HoAu4 (Pmm2); PBE (remark: 4f moments left out); magnetic moment: 0.00 μB per formula unit
wurtzite GaN (P63mc, #186); PBEsol; magnetic moment: 0.00 μB/formula unit
cubic Co6 Ga1 La12 (Im-3, #204); r2SCAN (remark: the magnetic order is undecided); net moment per formula unit: 0.72 μB
tetragonal Li1 N1 Na1 (I4/mmm, #139); r²SCAN+rVV10; net moment per formula unit: 0.43 μB